Formula  Space group  Theory  Shear modulus [GPa]  Young's modulus E [GPa]  Poisson ratio  Crystallographic density D$_x$ [g/cc]  Bulk modulus [GPa]  Elastic anisotropy index Aᵁ
K4HgP2  R-3m  r2SCAN+rVV10  9.2  23.7  0.30  2.84  19.2  1.2